tetragonal Cu4 Te4 Ti1 (space group I$\bar{4}$2m, no. 121) | GAM | unit cell volume (Z = 2) 474.9 Å³
tetragonal scheelite BiVO4 (space group I41/a) | GGA-PBE | unit cell volume (24 atoms) 314.4 Å³ | volume per atom 13.10 Å³
monoclinic Bi1 Fe1 Te1 (space group P2$_{1}$/c, no. 14) | GGA-PBEsol | unit cell volume (12 atoms) 252.4 Å³ | volume per atom 21.03 Å³
monoclinic Ag3 S4 V1 (space group C2/c, no. 15) | r²SCAN | unit cell volume (Z = 4) 708.5 Å³ | volume per atom 22.14 Å³
HfTaMo2Ge2 (space group P4mm) | LDA | unit cell volume 96.97 Å³ | number of atoms in the cell 6
orthorhombic Ge1 Se1 Te1 (space group Pmm2, no. 25) | rVV10 | unit cell volume (Z = 1) 89.05 Å³
orthorhombic Au1 La3 Mg3 Ni2 (space group Pnma, no. 62) | r²SCAN | unit cell volume 828.0 Å³ | number of atoms in the cell 36
FeB-type TiSi (space group Pnma) | HSE | unit cell volume (8 atoms) 116.5 Å³